Task: estimate the r²SCAN with spin–orbit coupling result for hole carriers in SrMg5Sb4 [P-3m1] (remark: The undoped crystal's own electrons and holes change the coefficient by 10 μV/K or more up to 10¹⁸ per cm³ at 600 K and up to 10¹⁹ at 900 K, and the second set's often at heavier doping and lower temperature too. Those values hang on the gap, and on giving electrons and holes the same relaxation time. r2SCAN usually makes a gap too narrow. HSE06 gives these bands a gap of 0.71 eV).
Answer: S at carrier concentration 1e+18 cm⁻³ and T = 300 K 368 μV K⁻¹, S at carrier concentration 1e+19 cm⁻³ and T = 300 K 185 μV K⁻¹, S at carrier concentration 1e+20 cm⁻³ and T = 300 K 71 μV K⁻¹ and S at carrier concentration 1e+21 cm⁻³ and T = 300 K 20 μV K⁻¹

Task: estimate the HSE06 with spin–orbit coupling result for hole carriers in BiAlAsO6 [P-31c].
Answer: S at carrier concentration 1e+18 cm⁻³ and T = 300 K 4 μV K⁻¹, S at carrier concentration 1e+19 cm⁻³ and T = 300 K 5 μV K⁻¹, S at carrier concentration 1e+20 cm⁻³ and T = 300 K 9 μV K⁻¹ and S at carrier concentration 1e+21 cm⁻³ and T = 300 K 29 μV K⁻¹

Task: estimate the HSE06 with spin–orbit coupling result for conduction-band electrons in K2Pt(IO3)6 [R-3] (remark: The electrons are so heavy that they may hop rather than move in bands, which the calculation assumes).
Answer: S at carrier concentration 1e+18 cm⁻³ and T = 300 K -730 μV K⁻¹, S at carrier concentration 1e+19 cm⁻³ and T = 300 K -532 μV K⁻¹, S at carrier concentration 1e+20 cm⁻³ and T = 300 K -336 μV K⁻¹ and S at carrier concentration 1e+21 cm⁻³ and T = 300 K -152 μV K⁻¹

Q: What does HSE06 with spin–orbit coupling give for electrons in costibite CoSbS [Pmn21]?
A: The S at carrier concentration 1e+18 cm⁻³ and T = 300 K is -506 μV K⁻¹, the S at carrier concentration 1e+19 cm⁻³ and T = 300 K is -312 μV K⁻¹, the S at carrier concentration 1e+20 cm⁻³ and T = 300 K is -150 μV K⁻¹ and the S at carrier concentration 1e+21 cm⁻³ and T = 300 K is -72 μV K⁻¹.

Q: What does r²SCAN with spin–orbit coupling give for conduction-band electrons in ordered Cd0.5Zn0.5O [Pmn2_1] (remark: The undoped crystal's own electrons and holes change the coefficient by 10 μV/K or more up to 10¹⁸ per cm³ at 600 K and up to 10¹⁹ at 900 K, and the second set's often at heavier doping and lower temperature too. Those values hang on the gap, and on giving electrons and holes the same relaxation time. r2SCAN usually makes a gap too narrow. HSE06 gives these bands a gap of 1.47 eV)?
A: The S at carrier concentration 1e+18 cm⁻³ and T = 300 K is -205 μV K⁻¹, the S at carrier concentration 1e+19 cm⁻³ and T = 300 K is -74 μV K⁻¹ and the S at carrier concentration 1e+20 cm⁻³ and T = 300 K is -26 μV K⁻¹.

Task: estimate the HSE06 with spin–orbit coupling result for conduction-band electrons in Sr4RhTaO8 [Cmmm].
Answer: S at carrier concentration 1e+18 cm⁻³ and T = 300 K -511 μV K⁻¹, S at carrier concentration 1e+19 cm⁻³ and T = 300 K -313 μV K⁻¹, S at carrier concentration 1e+20 cm⁻³ and T = 300 K -119 μV K⁻¹ and S at carrier concentration 1e+21 cm⁻³ and T = 300 K -24 μV K⁻¹

Task: estimate the HSE06 with spin–orbit coupling result for conduction-band electrons in AgZn2InTe4 [I-42m].
Answer: S at carrier concentration 1e+18 cm⁻³ and T = 300 K -212 μV K⁻¹, S at carrier concentration 1e+19 cm⁻³ and T = 300 K -72 μV K⁻¹ and S at carrier concentration 1e+20 cm⁻³ and T = 300 K -26 μV K⁻¹

Q: What does HSE06 with spin–orbit coupling give for electrons in BiAlO3 [Pcca]?
A: The S at carrier concentration 1e+18 cm⁻³ and T = 300 K is -382 μV K⁻¹, the S at carrier concentration 1e+19 cm⁻³ and T = 300 K is -193 μV K⁻¹ and the S at carrier concentration 1e+20 cm⁻³ and T = 300 K is -59 μV K⁻¹.

Q: What does r²SCAN with spin–orbit coupling give for conduction-band electrons in antiperovskite Ba3SnO [Pm-3m] (remark: The undoped crystal's own electrons and holes change the coefficient by 10 μV/K or more up to 10¹⁹ per cm³ at 300 K, up to 10²⁰ at 600 K and up to 10²⁰ at 900 K, and the second set's often at heavier doping and lower temperature too. Those values, of which some even have their sign reversed, hang on the overlap, and on giving electrons and holes the same relaxation time. r2SCAN can close a real gap. HSE06 gives these bands a gap of 0.04 eV)?
A: The S at carrier concentration 1e+18 cm⁻³ and T = 300 K is -11 μV K⁻¹, the S at carrier concentration 1e+19 cm⁻³ and T = 300 K is -72 μV K⁻¹, the S at carrier concentration 1e+20 cm⁻³ and T = 300 K is -70 μV K⁻¹ and the S at carrier concentration 1e+21 cm⁻³ and T = 300 K is -40 μV K⁻¹.

Q: What does HSE06 with spin–orbit coupling give for holes in Li2ZnSnSe4 [Pc]?
A: The S at carrier concentration 1e+18 cm⁻³ and T = 300 K is 495 μV K⁻¹, the S at carrier concentration 1e+19 cm⁻³ and T = 300 K is 304 μV K⁻¹, the S at carrier concentration 1e+20 cm⁻³ and T = 300 K is 151 μV K⁻¹ and the S at carrier concentration 1e+21 cm⁻³ and T = 300 K is 43 μV K⁻¹.

Q: What does HSE06 with spin–orbit coupling give for hole carriers in ordered Mg0.2Cd0.8S [I-4]?
A: The S at carrier concentration 1e+18 cm⁻³ and T = 300 K is 598 μV K⁻¹, the S at carrier concentration 1e+19 cm⁻³ and T = 300 K is 401 μV K⁻¹, the S at carrier concentration 1e+20 cm⁻³ and T = 300 K is 217 μV K⁻¹ and the S at carrier concentration 1e+21 cm⁻³ and T = 300 K is 78 μV K⁻¹.

Q: What does r²SCAN with spin–orbit coupling give for electrons in Ba2SrCaSb2O [Immm] (remark: The undoped crystal's own electrons and holes change the coefficient by 10 μV/K or more up to 10¹⁸ per cm³ at 900 K, and the second set's often at heavier doping and lower temperature too. Those values hang on the gap, and on giving electrons and holes the same relaxation time. r2SCAN usually makes a gap too narrow. HSE06 gives these bands a gap of 0.76 eV)?
A: The S at carrier concentration 1e+18 cm⁻³ and T = 300 K is -324 μV K⁻¹, the S at carrier concentration 1e+19 cm⁻³ and T = 300 K is -146 μV K⁻¹ and the S at carrier concentration 1e+20 cm⁻³ and T = 300 K is -43 μV K⁻¹.